r²SCAN+rVV10 with HSE06 band edges gives a V_Cd center in ordered Mg0.5Cd0.5Te in Pmc21, orthorhombic (in the growth that favours it most) (remark: further charges may be stable) a defect formation energy ΔHD,q (q = +4, EF = EV) of 2.60 eV, a defect formation energy ΔHD,q (q = +3, EF = EV) of 1.90 eV, a defect formation energy ΔHD,q (q = +2, EF = EV) of 1.66 eV, a defect formation energy ΔHD,q (q = 0, EF = EV) of 2.41 eV, a defect formation energy ΔHD,q (q = -1, EF = EV) of 2.69 eV and a defect formation energy ΔHD,q (q = -2, EF = EV) of 3.81 eV.
r²SCAN with HSE06 band edges gives antisite vanadium on the Sc sublattice in scandium orthovanadate in Cmcm, orthorhombic (in the growth that favours it most) (remark: further charges may be stable) a defect formation energy ΔHD,q (q = +2, EF = EV) of -4.01 eV, a defect formation energy ΔHD,q (q = +1, EF = EV) of -2.35 eV, a defect formation energy ΔHD,q (q = 0, EF = EV) of 0.31 eV and a defect formation energy ΔHD,q (q = -1, EF = EV) of 4.00 eV.